DFT results

Y4ZrTiZn6 [C2/m] by SevenNet-l3i5 (machine-learned potential) -> volume of the unit cell 502.8 Å³, number of formula units Z 2